Computed values

| crystal | symmetry | theory | remark | result |
|---|---|---|---|---|
| Cu3CS | Pmmm | DFT-PBE | - | unit-cell volume (5 atoms) 64.74 Å³ |
| Ca2Al2Se5 | P-3m1 | rVV10 | - | unit-cell volume 240.0 Å³; number of formula units Z 1 |
| ScPd2Zn3 | P6/mmm | DFT-r2SCAN | - | unit-cell volume 95.99 Å³; number of formula units Z 1 |
| MnNi3Al2 | P-3m1 | DFT-PBEsol | - | unit-cell volume (Z = 2) 140.1 Å³ |
| Mn3Pt | Pm-3m | PET-OMat-S (machine-learned potential) | - | unit-cell volume 52.34 Å³; number of formula units Z 1 |
| K2AgVS4 | Fddd | vdW-DF-cx | - | unit-cell volume (64 atoms) 1617 Å³ |
| ordered Al0.4Sc0.6N | R-3m | DFT-PBEsol | - | unit-cell volume (hexagonal axes) 301.5 Å³; number of atoms in the cell 30; volume per atom 10.05 Å³ |
| Na2VO2(PO4) | P21/c | DFT-r2SCAN | - | unit-cell volume 539.2 Å³; number of formula units Z 4 |
| FeP3O7 | C2221 | AM05 | not the ground state; doubtful | unit-cell volume 433.6 Å³; number of atoms in the cell 44 |
| HfOS | P213 | DFT-PBE | - | unit-cell volume (Z = 4) 185.3 Å³ |
| rutile titanium(IV) oxide | P42/mnm | GFN1-xTB (tight binding) | - | unit-cell volume 55.61 Å³; number of atoms in the cell 6 |
| Ba2Sc3GaO8 | P3 | DFT-HSE06 | - | unit-cell volume (14 atoms) 257.8 Å³ |
| Ta2C (ditantalum carbide) | I4/mcm | MACE-MPA-0 (machine-learned potential) | - | unit-cell volume 156.2 Å³; number of formula units Z 4 |
| CaPdGa2Ge | I4mm | DFT-PBEsol | - | unit-cell volume 188.4 Å³; number of formula units Z 2; volume per atom 18.84 Å³ |
| LaSe2 (lanthanum diselenide) | Immm | DFT-PBEsol | - | unit-cell volume 339.5 Å³; number of formula units Z 4 |
| SnGe2 | P-6m2 | PET-MAD-S 1.6+D3(BJ) (machine-learned potential) | - | unit-cell volume 321.1 Å³; number of formula units Z 4 |
| HfPdAgZn | F-43m | r²SCAN+rVV10 | - | unit-cell volume 263.1 Å³; number of formula units Z 4; volume per atom 16.44 Å³ |
| In2GaAlP4 | Pm | DFT-PBE | - | unit-cell volume 188.5 Å³; number of formula units Z 1 |
| YSc2Cu | Cmcm | DFT-r2SCAN | - | unit-cell volume (16 atoms) 370.7 Å³ |
| Hf2ZnAl3 | R-3m | PET-OMAD-S (machine-learned potential) | - | unit-cell volume (hexagonal axes) 298.8 Å³; number of formula units Z 3 |
| Sr2ScRuO6 | Fm-3m | DFT-r2SCAN | - | unit-cell volume 508.4 Å³; number of atoms in the cell 40; volume per atom 12.71 Å³ |
| ordered AgBr0.25Cl0.75 | Pm-3m | PET-OMAD-S+D3(BJ) (machine-learned potential) | - | unit-cell volume 160.0 Å³; number of atoms in the cell 8; volume per atom 20.00 Å³ |
| BaSr7Rh8Te8O48 | C2 | DFT-r2SCAN | - | unit-cell volume 2052 Å³; number of formula units Z 2 |
| Au2Sn | Cmc21 | DFT-r2SCAN | - | unit-cell volume 250.8 Å³; number of formula units Z 4 |
| ScPb2SbO6 | I4/mmm | DFT-r2SCAN | - | unit-cell volume (Z = 2) 266.3 Å³; volume per atom 13.32 Å³ |
| B1 lutetium monosulfide | - | SevenNet-l3i5 (machine-learned potential) | - | unit-cell volume 155.9 Å³; number of atoms in the cell 8 |
| Ba2PbIrO6 | C2/m | DFT-r2SCAN | - | unit-cell volume 318.4 Å³; number of atoms in the cell 20 |
| HfSnPtSe6 | R3 | HSE06+D3(BJ) | - | unit-cell volume (hexagonal axes, 27 atoms) 626.4 Å³ |
| Hf3MoN4 | P-6m2 | DFT-PBEsol | - | unit-cell volume 87.90 Å³; number of formula units Z 1 |
| ScNbN2Br2 | P2/c | r²SCAN+rVV10 | - | unit-cell volume (Z = 2) 242.0 Å³ |
| HfSiO4 (hafnium(IV) silicate) | I41/amd | DFT-PBE | - | unit-cell volume (24 atoms) 263.3 Å³ |
| K3Ag2NiF9 | P-3m1 | r²SCAN+U | - | unit-cell volume (15 atoms) 224.8 Å³ |